DFT results

According to r²SCAN shifted to the HSE06 gap + spin-orbit coupling, cubic Cs2TlSbCl6 [Fm-3m] has a direct contribution to the absorption coefficient at 589 nm of 4.3 per μm and an ideal PCE at 0.5 μm absorber thickness (direct transitions only) of 28.0 %.
According to r²SCAN shifted to the HSE06 gap, cubic Cu6IrO8Br [Fm-3m] has a direct contribution to the absorption coefficient at 589 nm of 0.00 per μm and an ideal PCE at 0.5 μm absorber thickness (direct transitions only) of 12.8 %.